Simulation summary

## CaZrSb2 (R-3m)
r²SCAN+rVV10 results
interband contribution to ε<sub>2</sub> at 0.5 eV: 2.0
interband contribution to ε<sub>2</sub> at 0.75 eV: 13
interband contribution to ε<sub>2</sub> at 1 eV: 23
interband contribution to ε<sub>2</sub> at 1.25 eV: 21
interband contribution to ε<sub>2</sub> at 1.5 eV: 19
interband contribution to ε<sub>2</sub> at 2 eV: 6.6